Simulation summary

compound & symmetry & functional & remark & bulk-to-shear modulus ratio & longitudinal speed of sound [km/s] & shear sound velocity [km/s] & average sound speed v$_{avg}$ [km/s] & Debye temperature [K] & κ$_{ph}$,min [W/mK] \\
\hline
CuIr$_3$Ti$_4$ & Fmmm & r2SCAN & metallic, and in good metals electrons carry most of the heat & 3.31 & 5.08 & 2.36 & 2.66 & 323 & 0.91 \\
Pt$_6$Ni$_2$Ta & C2/m & r2SCAN & metallic, and in good metals electrons carry most of the heat & 2.80 & 4.50 & 2.21 & 2.49 & 304 & 0.84 \\
NaBi2Sb3O11 & Pn-3 & r2SCAN & - & 2.08 & 5.20 & 2.82 & 3.14 & 401 & 1.1 \\
Er2S3 & P21/m & r2SCAN & - & 2.25 & 4.47 & 2.36 & 2.64 & 279 & 0.64 \\
GaPSe$_4$ & C2/c & r2SCAN+rVV10 & - & 2.00 & 2.47 & 1.35 & 1.51 & 148 & 0.31 \\
GaZn$_2$Hf$_2$ & Cmmm & r2SCAN & metallic, and in good metals electrons carry most of the heat & 1.74 & 4.48 & 2.56 & 2.84 & 329 & 0.81 \\
Mg$_2$C$_3$ & C2/m & r2SCAN & - & 1.70 & 8.97 & 5.15 & 5.72 & 770 & 2.2 \\
CoTi$_4$C$_2$ & Cmcm & r2SCAN & metallic, and in good metals electrons carry most of the heat & 1.61 & 8.14 & 4.75 & 5.26 & 680 & 1.8 \\